DFT results

La3Gd5O12 (I212121), (101) surface, ending in O over GdO, La2O2, GdO, O and GdO, from the bulk band edges
functional: HSE06 hybrid DFT
E<sub>vac</sub> − E<sub>CBM</sub>: 0.07 eV

InSiTe<sub>3</sub>, two-dimensional crystal
functional: r2SCAN meta-GGA
E<sub>vac</sub> − E<sub>CBM</sub>: 4.38 eV

(001)-oriented CrO<sub>2</sub>F<sub>2</sub> surface (P2<sub>1</sub>/c), F-terminated, with O beneath, from the bulk band edges
functional: r²SCAN+rVV10
E<sub>vac</sub> − E<sub>CBM</sub>: 6.33 eV

(011)-oriented α-Ca(BH<sub>4</sub>)<sub>2</sub> surface (Fddd), B-terminated, with 3 H beneath, from the bulk band edges
functional: HSE06 hybrid DFT
E<sub>vac</sub> − E<sub>CBM</sub>: 2.63 eV

Si2BAs (I-42d), (101) surface, ending in half a plane of Si over As, from the bulk band edges
functional: HSE06 hybrid DFT
E<sub>vac</sub> − E<sub>CBM</sub>: 4.48 eV

NaBaPdH3 (P63/mmc), (10-10) surface, ending in half a plane of Na over 2 H, from the bulk band edges
functional: r2SCAN meta-GGA
E<sub>vac</sub> − E<sub>CBM</sub>: 1.10 eV

MgGa2O4 (P4122), (110) surface, ending in half a plane of Ga over MgGaO4 and Ga, from the bulk band edges
functional: r2SCAN meta-GGA
E<sub>vac</sub> − E<sub>CBM</sub>: 3.13 eV

(0001)-oriented Ca<sub>3</sub>InN<sub>3</sub> surface (P6<sub>3</sub>/m), thickness t = 12.5 Å
functional: rMS-RPBEl
E<sub>vac</sub> − E<sub>CBM</sub>: 2.81 eV